{"compound": "manganese dioxide", "space_group": "No. 166", "method": "r2SCAN+U+rVV10", "calculated smallest direct gap [eV]": 2.31, "observed": "MnO2 (pyrolusite, P42/mnm): band gap = 0.25 eV"}
{"compound": "Al2InY", "space_group": "No. 123", "method": "DFT (LDA)", "DOS near EF (about ±0.4 eV) [states/eV per atom]": 0.371}
{"compound": "CoNa2Ni2O6", "space_group": "No. 12", "method": "r2SCAN+U shifted to the HSE06 gap", "index of refraction at 589 nm for light polarized 3° from the c-axis": 2.10, "refractive index nearly perpendicular to (100) at a wavelength of 589 nm": 2.61, "RI at 589 nm (along b)": 2.98}
{"compound": "CuPt-ordered Ga2AsP", "space_group": "R3m", "system": "electrons", "method": "HSE06 with spin–orbit coupling", "maximum PF/τ at 300 K [×10¹⁰ W/(m K² s)]": 22, "maximum PF/τ at 600 K [×10¹⁰ W/(m K² s)]": 78, "maximum PF/τ at 900 K [×10¹⁰ W/(m K² s)]": 150}